Pd3PtCu4 (P4/mmm) by DFT-r2SCAN -> absorptive part ε_2 of the interband dielectric function averaged from 800 to 2500 nm 29
AlSnSe2 (I4/mcm) by r²SCAN+rVV10 -> wavelength of the dip in reflectivity 560 nm, reflectance at the dip 25 %
GeS2 (P42/nmc), electrons by HSE06+SOC -> S (900 K, doping 1e+18 cm⁻³) -522 uV/K, S (900 K, doping 1e+19 cm⁻³) -333 uV/K, S (900 K, doping 1e+20 cm⁻³) -204 uV/K, S (900 K, doping 1e+21 cm⁻³) -129 uV/K
Sc2Te3 (R-3c), (0001) slab, 9.9 Å film by HISS+SOC -> E_vac − E_CBM 4.57 eV
ordered CsMgSb0.5As0.5 (P4mm) by r²SCAN+rVV10 shifted to the HSE06 gap -> ordinary refractive index at 589 nm 3.10, real part of the refractive index for E ∥ c at 589 nm 2.94
In7CsS9 (Pmmn), at 300 K by r²SCAN+rVV10 -> grain-interior phonon thermal conductivity parallel to a at 100 nm grain size 1.8 W/(m·K), lattice thermal conductivity along the b axis within a single 100 nm grain 0.47 W/(m·K), single-grain lattice thermal conductivity κ_l (c axis, 100 nm grain) 0.76 W/(m·K)
ZnGa4Al4 (I4/mmm) by DFT-r2SCAN -> interband part of Im ε(ω) at a photon energy of 0.5 eV 300, interband part of Im ε(ω) at a photon energy of 0.75 eV 91, interband part of Im ε(ω) at a photon energy of 1 eV 48, interband part of Im ε(ω) at a photon energy of 1.25 eV 42, interband part of Im ε(ω) at a photon energy of 1.5 eV 36, interband part of Im ε(ω) at a photon energy of 2 eV 21
ZnMg4Ba (Pmma) by DFT-r2SCAN (remark: metallic, and in good metals electrons carry most of the heat) -> K/μ 1.87, v_l 4.03 km/s, shear wave velocity 2.25 km/s, average sound velocity 2.51 km/s, Debye temperature 248 K, lower limit of lattice thermal conductivity 0.52 W/(m·K)
Ni5YP2 (Immm) by DFT-r2SCAN -> logarithmic volume derivative of the magnetic moment 4.66, bulk modulus of elasticity 175 GPa
cubic In2O3, W-on-In substitution next to a Zn-on-In substitution by DFT-HSE06 -> pairing energy (E_F = E_v + E_g/2, energy released on pairing) 1.46 eV, pairing energy (n-type limit, E_F = E_c, energy released on pairing) 1.46 eV, pairing energy (neutral pair from neutral constituents, energy released on pairing) 3.25 eV
Sc2Zn5Al (Amm2) by DFT-r2SCAN -> resistivity ρ_a at room temperature 21 μΩ-cm, resistivity ρ_b at room temperature 26 μΩ-cm, electrical resistivity along the c axis at room temperature 19 μΩ-cm
PdV4 (Fmmm), (100) slab, 9.2 Å film by DFT-r2SCAN -> electronic DOS in a window of about ±0.2 eV centered on the Fermi energy 1.207 states/eV per atom